DFT results

## cubic CuCl(110) on B1 MgO(100)
r2SCAN+rVV10 with HSE06 band edges results
valence offset (film less substrate): 0.470 eV
conduction offset (film less substrate): -3.86 eV

## chalcopyrite MgGeP$_{2}$(001) on tetragonal ZnSnAs$_{2}$(100)
DFT-HSE06 results
remark: not checked against measurements
valence offset (film less substrate): -0.76 eV
conduction offset (film less substrate): 0.66 eV

## P21/c Ca3WO6(010) on R3c BiAlO3(11-20), fit 2
r2SCAN+rVV10 with HSE06 band edges results
valence offset (film less substrate): -0.704 eV
conduction offset (film less substrate): 0.235 eV

## cubic GeTe(100) on tetragonal SnO(001)
r2SCAN+rVV10 with HSE06 band edges results
valence offset (film less substrate): 0.180 eV
conduction offset (film less substrate): 0.219 eV

## tetragonal AgAlS$_{2}$(110) on tetragonal ZnSiAs$_{2}$(110), coincidence cell 2
r2SCAN+rVV10 with HSE06 band edges results
remark: this method missed its lab check
valence offset (film less substrate): -1.37 eV
conduction offset (film less substrate): 0.13 eV

## tetragonal ZnSnAs$_{2}$(100) on cubic GaSb(100), coincidence cell 2
r2SCAN+rVV10 results
remark: not checked against measurements
valence offset (film less substrate): -0.29 eV
conduction offset (film less substrate): -0.31 eV

## rhombohedral RbErS$_{2}$(0001) on tetragonal SrMoO$_{4}$(112)
r2SCAN+rVV10 with HSE06 band edges results
remark: 4f levels left out
valence offset (film less substrate): 4.44 eV
conduction offset (film less substrate): 2.43 eV

## Pm-3m SrTiO3(110) on P63mc PbI2(0001) [4H polytype], fit 2
r2SCAN+rVV10 with HSE06 band edges results
valence offset (film less substrate): -0.335 eV
conduction offset (film less substrate): 0.802 eV

## PbFCl-type LaSF(001) on orthorhombic CoAsS(010)
r2SCAN+rVV10 with HSE06 band edges results
valence offset (film less substrate): -1.61 eV
conduction offset (film less substrate): -1.04 eV

## cubic GaSb(111)A on hexagonal MoSe$_{2}$(0001)
r2SCAN+rVV10 with HSE06 band edges results
valence offset (film less substrate): 1.14 eV
conduction offset (film less substrate): 0.35 eV

## I4/mmm La2O2Te(101) on F-43m GaAs(111)B, fit 2
r2SCAN+rVV10 with HSE06 band edges results
valence offset (film less substrate): -1.30 eV
conduction offset (film less substrate): 0.0140 eV

## rhombohedral RbTmS$_{2}$(10$\bar{1}$4) on monoclinic As$_{2}$S$_{3}$(010)
r2SCAN+rVV10 with HSE06 band edges results
remark: 4f levels left out
valence offset (film less substrate): 0.916 eV
conduction offset (film less substrate): 1.39 eV

## cubic BeSe(110) on tetragonal CuAlS$_{2}$(110), coincidence cell 2
r2SCAN+rVV10 with HSE06 band edges results
remark: this method missed its lab check
valence offset (film less substrate): -0.21 eV
conduction offset (film less substrate): -0.01 eV

## cubic AlAs(110) on tetragonal CuInS$_{2}$(110)
r2SCAN+rVV10 with HSE06 band edges results
valence offset (film less substrate): 0.21 eV

## Pna21 ZnGeN2(100) on P-3m1 CaMg2N2(0001)
r2SCAN+rVV10 with HSE06 band edges results
valence offset (film less substrate): -1.04 eV
conduction offset (film less substrate): -1.08 eV

## zinc-blende BN(110) on tetragonal Rb$_{2}$HgO$_{2}$(110), coincidence cell 2
r2SCAN+rVV10 with HSE06 band edges results
valence offset (film less substrate): -1.13 eV
conduction offset (film less substrate): 1.27 eV

## trigonal Mg$_{3}$Sb$_{2}$(10$\bar{1}$1) on tetragonal SnO$_{2}$(100)
r2SCAN+rVV10 with HSE06 band edges results
valence offset (film less substrate): 3.78 eV
conduction offset (film less substrate): 1.44 eV

## B3 AlSb(110) on chalcopyrite CuAlTe$_{2}$(110), coincidence cell 2
r2SCAN+rVV10 results
remark: this method missed its lab check
valence offset (film less substrate): 0.10 eV
conduction offset (film less substrate): -0.21 eV

## Fm-3m NaCl(100) on Fm-3m K2Pt(110), fit 3
r2SCAN+rVV10 with HSE06 band edges results
valence offset (film less substrate): -3.58 eV
conduction offset (film less substrate): 1.28 eV

## cubic SrF$_{2}$(111) on tetragonal Ba$_{2}$ZrO$_{4}$(001)
r2SCAN+rVV10 with HSE06 band edges results
valence offset (film less substrate): -4.05 eV
conduction offset (film less substrate): 0.414 eV

## tetragonal CuAlS$_{2}$(103) on tetragonal CuGaS$_{2}$(103), coincidence cell 4
r2SCAN+rVV10 with HSE06 band edges results
remark: not checked against measurements
valence offset (film less substrate): -0.30 eV
conduction offset (film less substrate): 0.65 eV

## cubic BP(110) on cubic C(110)
r2SCAN+rVV10 with HSE06 band edges results
valence offset (film less substrate): 0.998 eV
conduction offset (film less substrate): -2.36 eV

## P63/mmc MoS2(0001) on R3m InSe(0001)
r2SCAN+rVV10 with HSE06 band edges results
valence offset (film less substrate): 0.16 eV
conduction offset (film less substrate): 0.48 eV

## tetragonal InGaP$_{2}$(112) [zincblende (110)] on tetragonal InGaAs$_{2}$(112) [zincblende (110)], coincidence cell 2
r2SCAN+rVV10 results
remark: not checked against measurements
valence offset (film less substrate): -0.44 eV
conduction offset (film less substrate): 0.71 eV